Computed values

According to HSE06 + spin-orbit coupling, conduction-band electrons in NbRuSb half-Heusler has a Seebeck coefficient S at T = 300 K and doping concentration 1e+18 cm⁻³ of -441 μV K⁻¹, a Seebeck coefficient S at T = 300 K and doping concentration 1e+19 cm⁻³ of -248 μV K⁻¹, a Seebeck coefficient S at T = 300 K and doping concentration 1e+20 cm⁻³ of -91 μV K⁻¹ and a Seebeck coefficient S at T = 300 K and doping concentration 1e+21 cm⁻³ of -36 μV K⁻¹.

At the HSE06 + spin-orbit coupling level, conduction-band electrons in Ca₂ZnSbN (P4/mmm) shows a Seebeck coefficient S at T = 300 K and doping concentration 1e+18 cm⁻³ of 15 μV K⁻¹, a Seebeck coefficient S at T = 300 K and doping concentration 1e+19 cm⁻³ of 15 μV K⁻¹, a Seebeck coefficient S at T = 300 K and doping concentration 1e+20 cm⁻³ of 15 μV K⁻¹ and a Seebeck coefficient S at T = 300 K and doping concentration 1e+21 cm⁻³ of -22 μV K⁻¹.

According to r²SCAN + spin-orbit coupling, electrons in Er2NiAs2 (P63/mmc) (remark: The undoped crystal's own electrons and holes change the coefficient by 10 μV/K or more up to 10²¹ per cm³ at 300 K, up to 10²¹ at 600 K and up to 10²¹ at 900 K, and the second set's often at heavier doping and lower temperature too. Those values hang on the overlap, and on giving electrons and holes the same relaxation time. r2SCAN can close a real gap. In the DFT code and without spin-orbit coupling, HSE06 gives these bands no gap) has a Seebeck coefficient S at T = 300 K and doping concentration 1e+18 cm⁻³ of -10 μV K⁻¹, a Seebeck coefficient S at T = 300 K and doping concentration 1e+19 cm⁻³ of -10 μV K⁻¹, a Seebeck coefficient S at T = 300 K and doping concentration 1e+20 cm⁻³ of -11 μV K⁻¹ and a Seebeck coefficient S at T = 300 K and doping concentration 1e+21 cm⁻³ of -18 μV K⁻¹.

According to r²SCAN + spin-orbit coupling, conduction-band electrons in Ag₂CdSnTe₂Se₂ (Fmm2) (remark: The undoped crystal's own electrons and holes change the coefficient by 10 μV/K or more up to 10¹⁸ per cm³ at 300 K, up to 10¹⁹ at 600 K and up to 10¹⁹ at 900 K, and the second set's often at heavier doping and lower temperature too. Those values hang on the gap, and on giving electrons and holes the same relaxation time. r2SCAN usually makes a gap too narrow. HSE06 gives these bands a gap of 0.35 eV) has a Seebeck coefficient S at T = 300 K and doping concentration 1e+18 cm⁻³ of -74 μV K⁻¹, a Seebeck coefficient S at T = 300 K and doping concentration 1e+19 cm⁻³ of -62 μV K⁻¹ and a Seebeck coefficient S at T = 300 K and doping concentration 1e+20 cm⁻³ of -43 μV K⁻¹.